First-principles data

r²SCAN, harmonic run on As2CuGe in I-42d finished: zero-point vibrational energy (ZPVE) from the r2SCAN meta-GGA = 31.0 meV atom⁻¹, vibrational entropy S_vib at 298 K (r2SCAN) = 138.4 J/(mol K)
r²SCAN, harmonic run on CNAS (Al3Ca3NbO14Si2) finished: zero-point vibrational energy (ZPVE) from the r2SCAN meta-GGA = 82.4 meV atom⁻¹, vibrational entropy S_vib at 298 K (r2SCAN) = 382 J/(mol K)
r²SCAN, harmonic run on Hg17Mg18S36Sn in C2 finished: zero-point vibrational energy (ZPVE) from the r2SCAN meta-GGA = 36.2 meV atom⁻¹, vibrational entropy S_vib at 298 K (r2SCAN) = 2527 J/(mol K)
r²SCAN, harmonic run on KAs in P212121 finished: zero-point vibrational energy (ZPVE) from the r2SCAN meta-GGA = 22.0 meV atom⁻¹, vibrational entropy S_vib at 298 K (r2SCAN) = 84.6 J/(mol K)